Calculated properties

| Compound | Space group | System | Functional | Nearest-neighbor distance averaged over all atoms [Å] | z_max − z_min of the slab's atomic positions [Å] | Smallest interatomic separation [Å] |
|---|---|---|---|---|---|---|
| ZrAuCu(100) | I4mm | 8.5 Å film | r²SCAN | 2.716 | 6.728 | 2.658 |